[Boltzmann equation in PET-MAD, on a structure that the potential relaxed and DFT didn't] monoclinic Cs₂HgGeTe₂Se₂ (C2/c, #15), temperature: 300: mean width of the phonons, as a share of their frequency, at 300 K by the Boltzmann equation in a learned potential = 18.80 %
[Boltzmann equation in PET-MAD, on a structure that the potential relaxed and DFT didn't] trigonal SrGe₈ (P3̄m1, #164), temperature: 300: mean width of the phonons, as a share of their frequency, at 300 K by the Boltzmann equation in a learned potential = 0.82 %, share of the lattice thermal conductivity that is tunnelling between modes at 300 K by the Boltzmann equation in a learned potential = 1.46 %, share of the heat-carrying phonons' scattering that is by four-phonon collisions at 300 K by the Boltzmann equation in a learned potential = 6.8 %, free path beyond which half of the heat is carried at 300 K by the Boltzmann equation in a learned potential = 48.3 nm
[Boltzmann equation in PET-MAD, on a structure that the potential relaxed and DFT didn't] monoclinic ordered K₀.₇₅Li₀.₂₅Si (P2₁/c, #14), temperature: 300: mean width of the phonons, as a share of their frequency, at 300 K by the Boltzmann equation in a learned potential = 8.60 %